Within r²SCAN, a neutral Au vacancy (14-fold site) in Au3AgZn4 (R-3m) (32-atom cell, from the pure elements) is found to have a defect formation energy of 0.83 eV.
Within GGA-PBEsol, a neutral Se vacancy defect (Va_{Se}) in a sheet of HfVS2Se2 (36-atom host supercell, chemical potentials taken from the elemental phases) is found to have a defect formation energy of 0.86 eV.
Within r²SCAN, a neutral C interstitial in MnFe2Co2Ni7 (P-4m2) (48-atom cell, from the pure elements) is found to have a defect formation energy of 0.38 eV.
Within r²SCAN, a neutral O vacancy in Mn3O(SeO3)3 (C2/m) (O-rich) is found to have a defect formation energy of 2.26 eV.
A neutral O vacancy defect (VO) (site 3 of 3) in Sc5CO5 (No. 12) (33-atom host supercell, chemical potentials taken from the elemental phases) was studied in r²SCAN, where its defect formation energy equals 7.07 eV.
Within r2SCAN+rVV10, a neutral S vacancy defect (VS) in In2GeS (No. 122) (sulfur chemical potential at its upper limit) is found to have a defect formation energy of 2.90 eV.
Within GGA-PBEsol, a neutral Sr vacancy defect (VSr) in Sr2Pt3Sn (No. 166) (24-atom host supercell, chemical potentials taken from the elemental phases) is found to have a defect formation energy of 1.78 eV.
Within r²SCAN, a neutral Mg vacancy defect (VMg) in Ag2MgSnS4 (No. 82) (magnesium chemical potential at its upper limit) is found to have a defect formation energy of 5.08 eV.